Calculated properties

crystal; space group; theory; remark; result
ordered CdSe₀.₇₅S₀.₂₅; Pm-3m; GGA-PBEsol; -; "cell volume (8 atoms) 174.2 Å³; volume per atom 21.77 Å³"
SnAgSiP₃; P1; r²SCAN; -; cell volume (Z = 1) 131.6 Å³
PtTiGe; P-6m2; GGA-PBEsol; -; "cell volume (Z = 1) 45.20 Å³; volume per atom 15.07 Å³"
Pb₂Sn₂Zn₂Ba₃; Cm; PET-OMAD-S (machine-learned potential); -; cell volume (Z = 2) 587.5 Å³
Pd₂Ca₅; C2/c; PET-OMAD-S (machine-learned potential); -; "cell volume (28 atoms) 807.1 Å³; volume per atom 28.82 Å³"
Ta₂AlLuO₈; Cmmm; GGA-PBEsol; -; "cell volume 275.5 Å³; number of formula units Z 2"
HfRbFrF₆; P6₃mc; r²SCAN; -; "cell volume 359.8 Å³; number of atoms in the cell 18; volume per atom 19.99 Å³"
Cr₂O₃; Immm; GGA-PBEsol; not the ground state; "cell volume 101.8 Å³; number of atoms in the cell 10"